Calculated properties

When La5InTe4 (space group I4/m) is calculated with PBEsol, the volume of the conventional unit cell (20 atoms) is 658.6 Å³.

When CuMn2Ti2O6(OH)4 (space group P21/c) is calculated with PBE0, the volume of the conventional unit cell is 341.2 Å³ and the number of atoms in the cell is 38.

We ran r²SCAN on α-Eu2GeS4 and found that its volume of the conventional unit cell is 360.6 Å³ and its number of formula units Z is 2.

We ran r2SCAN+U+rVV10 on Sc2NiSbO6 (space group P-1) and found that its volume of the conventional unit cell (80 atoms) is 986.4 Å³ and its volume per atom is 12.33 Å³.